Q: What does r²SCAN+rVV10 give for SrCuTeF (P4/nmm)?
A: The formation energy per atom is -2.14 eV/atom.

Q: What does rev-vdW-DF2 give for Ge2PtSe2Te2 (No. 12)?
A: The formation energy per atom is -0.25 eV/atom.

Q: What does r2SCAN give for SrPa2F11 (Ibam)?
A: The formation energy per atom is -4.14 eV/atom.

Q: What does r2SCAN give for Fe5Pt (No. 123)?
A: The formation energy per atom is -0.13 eV/atom.

Q: What does r2SCAN give for PbCd(BO3)2 (No. 148)?
A: The formation energy per atom is -1.90 eV/atom.

Task: estimate the r2SCAN result for NiAg2Au8 (C2/m).
Answer: formation energy per atom 0.00 eV/atom

Task: estimate the HSE06+D3(BJ) result for Hf2TaSe6 (No. 148) (remark: doubtful: it includes the strain energy of another functional's geometry).
Answer: formation energy per atom -1.27 eV/atom

Task: estimate the PBEsol result for V4Pt5Au (No. 123).
Answer: formation energy per atom -0.50 eV/atom